First-principles data

SOGGA11 predicts that TaAs (I41md) has a unit cell volume (Z = 4) of 143.7 Å³.
DFT (r2SCAN) predicts that MgSeO3 (No. 62) has a unit cell volume (Z = 4) of 227.6 Å³.
DFT-PBEsol gives Mg3Y3RhCuZn (No. 174) a unit cell volume (9 atoms) of 188.3 Å³.
PET-OMat-S (machine-learned potential) predicts that Ba2FeTaO6 (No. 123) (remark: not the ground state) has a unit cell volume of 138.8 Å³ and a number of formula units Z of 1.
optPBE-vdW predicts that P (No. 164) has a unit cell volume (2 atoms) of 45.21 Å³ and a volume per atom of 22.60 Å³.
DFT (r2SCAN) gives Pd7Co (No. 225) a unit cell volume (Z = 4) of 468.6 Å³.
hybrid DFT (HSE06) gives Cd3In2Si3O12 (Ia-3d) a unit cell volume of 1856 Å³ and a number of formula units Z of 8.
DFT (r2SCAN) predicts that Pd2MnGa (I4/mmm) has a unit cell volume of 116.3 Å³ and a number of formula units Z of 2.
DFT-PBEsol predicts that wurtz-stannite Li2CdGeS4 has a unit cell volume of 334.5 Å³, a number of atoms in the cell of 16 and a volume per atom of 20.91 Å³.
DFT (r2SCAN) predicts that Ba2ZnSb2 (No. 36) has a unit cell volume of 734.4 Å³ and a number of atoms in the cell of 20.
DFT (r2SCAN) predicts that Cs2Zn4V4O15 (No. 15) has a unit cell volume (100 atoms) of 1731 Å³.
DFT (r2SCAN) predicts that Co3Pd (No. 139) has a unit cell volume (8 atoms) of 96.14 Å³.
DFT (LDA) gives LaYO3 (No. 187) a unit cell volume (5 atoms) of 99.01 Å³.
DFT-PBE predicts that tetragonal KBH4 has a unit cell volume of 150.7 Å³ and a number of atoms in the cell of 12.
OFR2 gives Zr2Mn (No. 139) a unit cell volume of 107.8 Å³, a number of formula units Z of 2 and a volume per atom of 17.97 Å³.
MEAM (force field) predicts that Fe3CoNi (No. 160) has a unit cell volume (hexagonal axes, Z = 3) of 172.7 Å³ and a volume per atom of 11.51 Å³.